Simulation summary

compound, space group, case, method, surface electron affinity [eV]
(110)-oriented antifluorite Li₂Se surface, -, "top layer Li₂Se, then Li₂Se, from the bulk band edges", hybrid DFT (HSE06), 1.98
(100)-oriented NiCoCr₄S₈ surface, F4̄3m, "top layer Cr₂S₄, then Co, Cr₂S₄ and Ni, from the bulk band edges", hybrid DFT (HSE06), 5.37
(111̄)-oriented Cd₂Zn₂TeSe₃ surface, C2, "top layer Te, then CdZn, from the bulk band edges", r2SCAN+rVV10, 4.53
(100)-oriented YP₅ surface, P2₁/m, "top layer a half-occupied layer of Y, then 3 P, from the bulk band edges", hybrid DFT (HSE06), 4.21